When Tb on the Li site (Tb_Li) in lithium barium rhenium nitride LiBa2ReN4 (space group P2_1/m) (under the most favorable growth conditions for the defect) is calculated with r2SCAN with HSE06 band edges (remark: further charges may be stable), the formation energy in the +2 charge state with the Fermi level at the valence band maximum is -2.90 eV, the formation energy in the +1 charge state with the Fermi level at the valence band maximum is -0.29 eV and the formation energy in the 0 charge state with the Fermi level at the valence band maximum is 2.48 eV. When CuAl2-type CuIn2 (space group I4/mcm) is calculated with HSE (remark: without LO-TO splitting), the top zone-centre optical mode is 168 cm⁻¹. When C7H14N2O4 (space group P-1) is calculated with r2SCAN+rVV10, the N 2p orbital occupancy per atom is 3.1 and the occupied N 2p band center relative to the valence band maximum is -5.87 eV. When the neutral Ni vacancy (V_Ni) (8-fold site) in nickel silicide Ni3Si4 (space group P-1) (in the nickel-rich limit, using a cell of 35 atoms) is calculated with HSE (remark: doubtful: it includes the strain energy of another functional's geometry), the energy of formation is 2.43 eV.